Computed values

DD-RSH-CAM run on Sc2S3 (Fddd), S vacancy, site 16e at 0.37 0.12 0.12 (remark: further charges may be stable) finished: (2+/+) level relative to the valence band maximum = 2.29 eV, (2+/+) level's depth below the conduction band minimum = 0.08 eV, (+/0) level relative to the valence band maximum = 2.35 eV, donor ionization energy (+/0) = 0.02 eV
r2SCAN+rVV10 run on La2BiS5 (P21, monoclinic) finished: theoretical VBM–CBM gap = 0.94 eV